Computed values

Task: estimate the r²SCAN+U result for titanium oxydifluoride (P6mm).
Answer: cell volume 186.5 Å³ and number of formula units Z 3

Task: estimate the PBE result for MgZn2Te3 (P3m1).
Answer: conventional cell volume (Z = 2) 374.2 Å³

Task: estimate the PET-OMat-S+D3(BJ) (machine-learned potential) result for hexachlorobenzene (C6Cl6).
Answer: unit cell volume 451.5 Å³ and number of atoms in the cell 24

Task: estimate the r²SCAN result for LuNiSi3 (Cmmm).
Answer: unit cell volume 312.4 Å³ and number of formula units Z 4

Task: estimate the PBEsol result for La2Pt4InSi3 (P-4m2).
Answer: unit-cell volume 189.1 Å³ and number of formula units Z 1

Task: estimate the PBE result for AuInTe2 (P3m1).
Answer: volume of the unit cell (4 atoms) 139.2 Å³

Task: estimate the r²SCAN result for SrAg5 (P6/mmm).
Answer: conventional cell volume 129.8 Å³ and number of formula units Z 1

Q: What does r²SCAN give for Ba2Mn2Sb2O (P63/mmc) (remark: not the ground state)?
A: The volume of the unit cell is 390.6 Å³ and the number of atoms in the cell is 14.

Task: estimate the PBEsol result for Pb6SeTe5 (P2/m).
Answer: unit cell volume 390.8 Å³, number of formula units Z 1 and volume per atom 32.57 Å³

Task: estimate the PBE result for lithium metavanadate (R3c).
Answer: cell volume V (hexagonal axes, 30 atoms) 294.6 Å³

Task: estimate the MACE-MPA-0 (machine-learned potential) result for LuSi2TaO8 (I-4).
Answer: cell volume V (24 atoms) 239.8 Å³

Task: estimate the r²SCAN result for Na3TcCl6 (R-3).
Answer: volume of the unit cell (hexagonal axes) 730.8 Å³ and number of atoms in the cell 30

Q: What does MACE-MPA-0 (machine-learned potential) give for Ru2Al2Ge (P-3m1)?
A: The volume of the conventional unit cell (Z = 1) is 79.15 Å³.

Task: estimate the LDA result for Ga8P5As3 (Pm).
Answer: cell volume V (16 atoms) 329.5 Å³

Q: What does PET-MAD-S 1.6 (machine-learned potential) give for CsBiCl6 (R-3m)?
A: The unit cell volume (hexagonal axes, Z = 3) is 834.5 Å³ and the volume per atom is 34.77 Å³.

Task: estimate the r²SCAN result for AgCuPO4 (I-4).
Answer: unit cell volume 179.2 Å³ and number of formula units Z 2

Task: estimate the LDA result for WCr2 (Fd-3m).
Answer: cell volume (Z = 8) 297.8 Å³

Task: estimate the r²SCAN result for BaYZrPdAu (Pmmn).
Answer: unit cell volume (40 atoms) 1100 Å³

Task: estimate the r²SCAN+rVV10 result for DySnO3Cl (C2/m).
Answer: unit cell volume (24 atoms) 382.6 Å³ and volume per atom 15.94 Å³

Q: What does AM05 give for Y2AlSi2 (Immm)?
A: The cell volume V (Z = 2) is 197.9 Å³.

Task: estimate the PBEsol result for Co4Ni (I4/m).
Answer: volume of the conventional unit cell (Z = 2) 104.0 Å³ and volume per atom 10.40 Å³

Q: What does LDA give for CuHgAs (P63mc)?
A: The unit-cell volume (Z = 2) is 123.0 Å³.

Q: What does HSE12 give for MgCdY6Si4 (P4/mmm)?
A: The unit cell volume is 279.9 Å³, the number of formula units Z is 1 and the volume per atom is 23.32 Å³.

Q: What does r²SCAN give for scandium oxysulfide (P-3m1)?
A: The unit cell volume (Z = 1) is 67.55 Å³.

Q: What does r²SCAN give for Ni2InGe (P21/m)?
A: The cell volume is 121.3 Å³, the number of atoms in the cell is 8 and the volume per atom is 15.16 Å³.

Q: What does SevenNet-0 (machine-learned potential) give for FePt6 (Immm) (remark: doubtful: it relaxed to a cell whose proportions differ from the given one's by over 8%)?
A: The volume of the conventional unit cell (14 atoms) is 209.6 Å³ and the volume per atom is 14.97 Å³.

Q: What does HSE06 give for Rb4Al3In3 (Imm2)?
A: The unit cell volume is 711.6 Å³ and the number of formula units Z is 2.

Task: estimate the r²SCAN result for SrCuOsO5 (C2/c).
Answer: unit cell volume (32 atoms) 418.6 Å³ and volume per atom 13.08 Å³

Task: estimate the rVV10 result for GeBiSb3Se7 (P3m1).
Answer: unit cell volume 333.6 Å³, number of atoms in the cell 12 and volume per atom 27.80 Å³

Task: estimate the SevenNet-l3i5 (machine-learned potential) result for WMoO6 (I4/mmm).
Answer: unit cell volume 458.6 Å³, number of formula units Z 4 and volume per atom 14.33 Å³

Task: estimate the PBEsol result for MoW2Ru9 (P-3m1).
Answer: conventional cell volume (12 atoms) 166.5 Å³ and volume per atom 13.88 Å³

Q: What does PET-MAD-S 1.6 (machine-learned potential) give for chalcopyrite CuGaS2 (I-42d)?
A: The conventional cell volume (16 atoms) is 298.3 Å³.